First-principles data

According to r²SCAN, the Y-Cu-Al compound YCu2Al2 (I4/mmm) has an Y 4d partial density of states at the Fermi level per eV per Y atom of 0.84, a Cu 3d partial density of states at the Fermi level per eV per Cu atom of 0.11 and an Al 3p partial density of states at the Fermi level per eV per Al atom of 0.41. According to r²SCAN, the cesium lithium thallium fluoride Cs2LiTlF6 (Fm-3m) has an electron effective mass for density of states calculations of 0.92 m_e, a N_C (300 K) of 2.2e+19 cm⁻³, an energy distance from the lowest conduction band to the next of 4.68 eV, an effective mass (holes) of 5.4 m_e, a m_dh* of 17 m_e and an effective density of states in the valence band at 300 K of 1.8e+21 cm⁻³.